Q: What does RPBE give for Ta₃In (space group Pm3̄n, #223) (slab: large)?
A: The RPBE-calculated adsorption energy E_ads for OH is -1.67 eV, the RPBE-calculated adsorption energy E_ads for OOH is 2.04 eV and the DFT-RPBE adsorption energy of OH relative to that of OOH is -3.711 eV.